We ran DFT-PBEsol on D019 yttrium trialuminide and found that its unit cell volume is 153.3 Å³, its number of formula units Z is 2 and its volume per atom is 19.17 Å³.
When Co3HgC (Pm-3m, cubic) is calculated with DFT-PBE, the unit cell volume is 57.02 Å³ and the number of atoms in the cell is 5.
When Li2GeS3 (Cmc21) is calculated with rSCAN, the unit cell volume (Z = 4) is 491.2 Å³.
We ran DFT (r2SCAN) on MgCdGe2P4 (I-4, tetragonal) and found that its unit cell volume is 355.4 Å³ and its number of formula units Z is 2.
When SnWS2Se2 (P-6m2, hexagonal) is calculated with rVV10, the unit cell volume (Z = 1) is 133.3 Å³.
We ran WC on AlB2-type WB2 (P6/mmm) and found that its unit cell volume is 26.15 Å³ and its number of formula units Z is 1.
When K2TaRuO6 (Fm-3m, cubic) is calculated with DFT (r2SCAN), the unit cell volume is 489.0 Å³ and the number of formula units Z is 4.
We ran r2SCAN+D4 on InPS4 (I-4, tetragonal) and found that its unit cell volume (12 atoms) is 290.6 Å³.
We ran DFT (r2SCAN) on BaGeMoO6 (P312, trigonal) and found that its unit cell volume is 130.4 Å³ and its number of formula units Z is 1.
When LuSeF (P4/nmm) is calculated with r2SCAN+D3(BJ), the unit cell volume is 99.42 Å³ and the number of atoms in the cell is 6.
We ran DFT (r2SCAN) on Hf4CoBi2 (I4/mcm, tetragonal) and found that its unit cell volume is 625.8 Å³, its number of formula units Z is 4 and its volume per atom is 22.35 Å³.
We ran optB88-vdW on In (Im-3m) and found that its unit cell volume is 56.82 Å³, its number of atoms in the cell is 2 and its volume per atom is 28.41 Å³.
We ran AM05 on TaNbPdNi (P4mm, tetragonal) and found that its unit cell volume (Z = 1) is 60.37 Å³.
We ran DFT-PBEsol on Ta5NbC2As2 (Amm2, orthorhombic) and found that its unit cell volume (20 atoms) is 289.4 Å³.
We ran DFT (r2SCAN) on Mo2CrMn (Fm-3m, cubic) and found that its unit cell volume (Z = 4) is 213.1 Å³.
We ran DFT (r2SCAN) on Sr2HfTiO6 (I4/m, tetragonal) and found that its unit cell volume is 255.7 Å³, its number of atoms in the cell is 20 and its volume per atom is 12.78 Å³.
We ran vdW-DF3-opt2 on ScTeCl (Cmcm, orthorhombic) and found that its unit cell volume is 325.9 Å³ and its number of formula units Z is 4.
When MgHf2Ni4Al (P-31m) is calculated with DFT-PBEsol, the unit cell volume is 345.6 Å³ and the number of atoms in the cell is 24.
When AlAsS4 (I-4, tetragonal) is calculated with PET-MAD-S 1.6+D3(BJ) (machine-learned potential), the unit cell volume is 280.8 Å³ and the number of formula units Z is 2.
When AgTaS3 (Cmcm, orthorhombic) is calculated with DFT (r2SCAN), the unit cell volume (20 atoms) is 372.6 Å³.
We ran r2SCAN+D3(BJ) on VOCl (Pmmn) and found that its unit cell volume is 97.80 Å³, its number of atoms in the cell is 6 and its volume per atom is 16.30 Å³.
We ran DFT-PBEsol on D019 Co3Pt (P63/mmc, hexagonal) and found that its unit cell volume is 93.52 Å³ and its number of formula units Z is 2.
We ran MACE-MPA-0+D3(BJ) (machine-learned potential) on LaSc3O6 (Imm2, orthorhombic) and found that its unit cell volume is 250.4 Å³, its number of atoms in the cell is 20 and its volume per atom is 12.52 Å³.
We ran DFT-PBE on Ag6STeI2 (C2) and found that its unit cell volume is 537.6 Å³, its number of formula units Z is 2 and its volume per atom is 26.88 Å³.
When LaAuGa6 (P4/mmm, tetragonal) is calculated with DFT (r2SCAN), the unit cell volume (8 atoms) is 157.4 Å³.
We ran DFT (r2SCAN) on FeRh3Ir12 (P4/mmm, tetragonal) and found that its unit cell volume (16 atoms) is 224.0 Å³.
We ran MACE-MPA-0 (machine-learned potential) on FePtNi2 (Cmmm, orthorhombic) and found that its unit cell volume is 101.2 Å³ and its number of formula units Z is 2.
We ran DFT (r2SCAN) on Y2Cu6Ga (P-3m1) and found that its unit cell volume is 142.0 Å³, its number of atoms in the cell is 9 and its volume per atom is 15.78 Å³.
When Au3Al2 (Pnma, orthorhombic) is calculated with DFT (r2SCAN), the unit cell volume (Z = 4) is 349.2 Å³.
We ran DFT (r2SCAN) on Zr3Fe2Si3 (Cmcm, orthorhombic) and found that its unit cell volume (32 atoms) is 511.7 Å³.
When KTl(CN)4 (potassium tetracyanothallate(III)) (I41/a, tetragonal) is calculated with DFT (r2SCAN), the unit cell volume is 826.4 Å³ and the number of formula units Z is 4.
We ran DFT (r2SCAN) on Ca2P6O17 (P21, monoclinic) and found that its unit cell volume is 629.5 Å³ and its number of formula units Z is 2.